Within r2SCAN, AuPt (space group P-3m1, no. 164) is found to have an E above hull of 53 meV per atom, a cohesive energy (E_coh) of 4.50 eV per atom, a DOS(EF) of 0.79 per eV per atom, a bare electronic specific heat coefficient γ of 3.72 mJ/(mol K²), a crystal density of 19.85 g cm⁻³ and a formation energy per atom including spin-orbit coupling of 0.044 eV per atom.

YRhC2 (space group C2) was studied in PBEsol+DMFT, where its Sommerfeld coefficient equals 1.928 mJ/(mol K²).

Within r2SCAN, harmonic, HfLaSbO6 (space group P312, no. 149) is found to have a r2SCAN ratio of the top to the bottom of the first phonon gap (1 if gapless) of 1.06, a DFT-r2SCAN zero point energy of 64.5 meV per atom and a S_vib(298 K, r2SCAN) of 189.0 J/(mol K).

Ni14TiMg (space group P4/mmm, no. 123) was studied in r2SCAN, where its E above hull equals 51 meV per atom, its cohesive energy (E_coh) equals 4.57 eV per atom, its DOS(EF) equals 1.01 per eV per atom, its bare electronic specific heat coefficient γ equals 37.9 mJ/(mol K²) and its crystal density equals 8.39 g cm⁻³.

Within r2SCAN, BaGdF5 (space group C2/c) is found to have a constant-volume heat capacity at 50 K of 36.4 J/(mol K), a constant-volume heat capacity at 100 K of 86.8 J/(mol K), a constant-volume heat capacity at 200 K of 139.3 J/(mol K), a constant-volume heat capacity at 298 K of 156.8 J/(mol K), a constant-volume heat capacity at 600 K of 170.1 J/(mol K) and a constant-volume heat capacity at 1000 K of 172.9 J/(mol K).

Y2NiRu (space group P4/mmm) was studied in r2SCAN, where its E above hull equals 19 meV per atom, its cohesive energy (E_coh) equals 5.13 eV per atom, its DOS(EF) equals 0.39 per eV per atom, its bare electronic specific heat coefficient γ equals 3.72 mJ/(mol K²) and its crystal density equals 7.20 g cm⁻³.

Within r2SCAN+rVV10, PtFr4O4 (space group I4/m, no. 87) is found to have an E above hull of 0.0 meV per atom, a DOS(EF) of 0.36 per eV per atom, a bare electronic specific heat coefficient γ of 7.65 mJ/(mol K²), a crystal density of 8.38 g cm⁻³ and a formation energy per atom including spin-orbit coupling of -1.219 eV per atom.

Within r2SCAN, Ni6La12Sb (space group Im-3, no. 204) is found to have an E above hull of 12 meV per atom, a cohesive energy (E_coh) of 4.44 eV per atom, a DOS(EF) of 1.18 per eV per atom, a bare electronic specific heat coefficient γ of 53.0 mJ/(mol K²), a crystal density of 6.61 g cm⁻³ and a formation energy per atom including spin-orbit coupling of -0.352 eV per atom.

Within r2SCAN, ZnPt6Mg5 (space group Immm, no. 71) is found to have an E above hull of 28 meV per atom, a cohesive energy (E_coh) of 4.52 eV per atom, a DOS(EF) of 0.28 per eV per atom, a bare electronic specific heat coefficient γ of 7.9 mJ/(mol K²), a crystal density of 12.35 g cm⁻³ and a formation energy per atom including spin-orbit coupling of -0.799 eV per atom.

Within PBEsol+DMFT, Nb2B3 (space group Cmcm, no. 63) is found to have a Sommerfeld coefficient of 3.505 mJ/(mol K²).

Within r2SCAN+rVV10, non-crystalline HfAlOx (Hf:Al = 55:45) (remark: a learned potential made the glass) is found to have a vibrational entropy at 300 K of 2.08 k_B per atom and a ZPE of 77.1 meV per atom.

AlNbHf2 (space group Cmcm, no. 63) was studied in r2SCAN+DMFT at 600 K with a fixed double counting, where its magnetic-ion contribution to the states at the poorer edge of the DMFT gap (0 if there is no gap or a wide band sets it) equals 0.00 % and its electronic heat capacity coefficient by DMFT equals 6.316 mJ/(mol K²).